Calculated properties

| crystal | symmetry | case | theory | result |
|---|---|---|---|---|
| Pt2PdSrGe2 | #164 | - | r2SCAN meta-GGA | states at the Fermi level 0.40 per eV per atom |
| Rh2CoLi2O6 | #12 | - | r2SCAN+U | electrons per atom (filled shells, Co 3d) 7.2; band centre from the valence band top (filled shells, Co 3d) -2.76 eV; electrons per atom (filled shells, Rh 4d) 7.1; band centre from the valence band top (filled shells, Rh 4d) -2.98 eV; electrons per atom (filled shells, O 2p) 4.9; band centre from the valence band top (filled shells, O 2p) -4.18 eV |
| Y6Co4AgAu | I4/mmm | - | DFT (PBEsol) | lowest optical phonon at the zone centre (negative if imaginary) 54.31 cm⁻¹ |
| VMn2Ge | #225 | (100) face | r2SCAN+rVV10 | surface energy 1.76 J/m2 |